formula, symmetry, system, functional, remark, result
Sc5Ta2B12(001) slab, C2/m, -, r2SCAN meta-GGA, -, work function Φ 4.14 eV
TaRuAs(100) slab, F-43m, "terminated by a half-occupied layer of Ru over TaAs, from the bulk band edges", HSE06 hybrid DFT, -, surface ionization energy 4.48 eV
Li3Ni4Ge4, I-43m, -, r2SCAN meta-GGA, -, λ at the reflectance dip 630 nm; R at the reflectance dip 43 %
alpha-Al2O3, R-3c, Ge on Al's site next to a vacancy of O, HSE06 hybrid DFT, Ge_Al–v_O(-3) can rearrange into a lower defect; Ge_Al–v_O can rearrange into a lower defect, magnetic moment (q = -3) 0 Bohr magnetons